Task: estimate the r²SCAN+rVV10 result for LiCuIn₂Se₄ (I4̄).
Answer: cell volume V 398.6 Å³ and number of atoms in the cell 16

Q: What does r2SCAN meta-GGA give for Tm₂Sc₃S₆ (C2/m)?
A: The unit cell volume is 442.6 Å³, the number of formula units Z is 2 and the volume per atom is 20.12 Å³.

Q: What does PET-MAD-S 1.6 (machine-learned potential) give for HfWN2 (Pmm2)?
A: The volume of the conventional unit cell (Z = 1) is 43.38 Å³.

Q: What does GGA-PBE give for Rb₂Bi₃ (Fmmm)?
A: The conventional cell volume (40 atoms) is 1786 Å³.

Task: estimate the r²SCAN+D3(BJ)+SOC result for Sr₃CaS₄ (Cmmm).
Answer: unit cell volume 416.4 Å³, number of formula units Z 2 and volume per atom 26.02 Å³

Q: What does r2SCAN meta-GGA give for LiVNi₄Ga₄ (R3̄m)?
A: The conventional cell volume (hexagonal axes) is 365.4 Å³ and the number of formula units Z is 3.

Task: estimate the rev-vdW-DF2 result for WMo₃S₂Te₆ (Pm).
Answer: volume of the unit cell 283.3 Å³ and number of formula units Z 1

Task: estimate the GGA-PBE result for δ-TiH₂ (Fm3̄m).
Answer: unit cell volume 86.49 Å³ and number of atoms in the cell 12

Task: estimate the r2SCAN meta-GGA result for InAuO (P4/mmm) (remark: doubtful: it relaxed to a cell whose proportions differ from the given one's by over 8%).
Answer: unit-cell volume (3 atoms) 53.17 Å³ and volume per atom 17.72 Å³

Task: estimate the r2SCAN meta-GGA result for Sr₂PdSn₆ (Cmce).
Answer: cell volume (Z = 8) 2056 Å³

Q: What does r2SCAN meta-GGA give for Rb5AuSn4 (P-1)?
A: The cell volume V (Z = 2) is 891.0 Å³.

Task: estimate the PET-MAD-S 1.6 (machine-learned potential) result for PbZnSe₂ (R3̄m).
Answer: volume of the unit cell (hexagonal axes) 284.0 Å³ and number of formula units Z 3

Q: What does PET-OMat-S+D3(BJ) (machine-learned potential) give for K₂HfI₆ (R3̄)?
A: The conventional cell volume (hexagonal axes) is 1092 Å³ and the number of formula units Z is 3.

Task: estimate the rVV10 result for L12 LaPd₃ (Pm3̄m).
Answer: cell volume V (Z = 1) 77.68 Å³ and volume per atom 19.42 Å³

Q: What does MACE-MPA-0 (machine-learned potential) give for Cd3HgSb4AsP3 (Cm)?
A: The unit cell volume (24 atoms) is 635.8 Å³ and the volume per atom is 26.49 Å³.

Task: estimate the r²SCAN+D4 result for BiSbS₃ (C2).
Answer: unit cell volume (20 atoms) 523.6 Å³ and volume per atom 26.18 Å³